{"formula": "WO2IBr", "sg": "Cc", "xc": "r2SCAN+rVV10", "electron mass within layers [m_e]": 0.30, "electron density of states mass [m_e]": 1.4, "effective density of conduction states at 300 K [per cm³]": 3.9e+19, "distance to the next conduction band [eV]": 0.31, "hole mass [m_e]": 1.1, "hole mass within layers [m_e]": 1.0}
{"formula": "Bi2Te3", "sg": "C2/m", "xc": "r2SCAN+rVV10", "electron mass within layers [m_e]": 0.21, "electron density of states mass [m_e]": 0.46, "effective density of conduction states at 300 K [per cm³]": 7.7e+18, "distance to the next conduction band [eV]": 0.55, "hole mass [m_e]": 0.39, "hole mass within layers [m_e]": 0.33, "lab value": "Bi2Te3 (R-3m): hole mass = 0.21 m_e (300 K)"}
{"formula": "NaZn2(SO3)2(OH)·H2O", "sg": "P-1", "xc": "r2SCAN+rVV10", "electron mass within layers [m_e]": 4.0, "electron density of states mass [m_e]": 6.1, "effective density of conduction states at 300 K [per cm³]": 3.7e+20, "distance to the next conduction band [eV]": 0.01, "hole mass [m_e]": 4.2, "hole mass within layers [m_e]": 5.8}
{"formula": "ScTeBr", "sg": "Pmmn", "xc": "r2SCAN+rVV10", "electron mass within layers [m_e]": 1.0, "electron density of states mass [m_e]": 2.3, "effective density of conduction states at 300 K [per cm³]": 8.8e+19, "distance to the next conduction band [eV]": 0.00, "hole mass [m_e]": 0.40, "hole mass within layers [m_e]": 0.27}
{"formula": "AlBiSe3", "sg": "Ama2", "xc": "r2SCAN+rVV10", "electron mass within layers [m_e]": 0.55, "electron density of states mass [m_e]": 0.94, "effective density of conduction states at 300 K [per cm³]": 2.3e+19, "distance to the next conduction band [eV]": 0.34, "hole mass [m_e]": 1.1, "hole mass within layers [m_e]": 0.91}
{"formula": "CaSeO4·2H2O", "sg": "C2/c", "xc": "r2SCAN+rVV10", "electron mass within layers [m_e]": 0.62, "electron density of states mass [m_e]": 0.62, "effective density of conduction states at 300 K [per cm³]": 1.2e+19, "distance to the next conduction band [eV]": 1.17, "hole mass [m_e]": 7.9, "hole mass within layers [m_e]": 5.5}
{"formula": "HgTiCl3", "sg": "P-1", "xc": "r2SCAN+U+rVV10", "electron mass within layers [m_e]": 10, "electron density of states mass [m_e]": 11, "effective density of conduction states at 300 K [per cm³]": 8.9e+20, "distance to the next conduction band of its spin [eV]": 0.00, "hole mass [m_e]": 0.60, "hole mass within layers [m_e]": 0.40}
{"formula": "Ge7F16", "sg": "Cc", "xc": "r2SCAN+rVV10", "electron mass within layers [m_e]": 2.0, "electron density of states mass [m_e]": 4.4, "effective density of conduction states at 300 K [per cm³]": 2.3e+20, "distance to the next conduction band [eV]": 0.04, "hole mass [m_e]": 8.4, "hole mass within layers [m_e]": 6.3}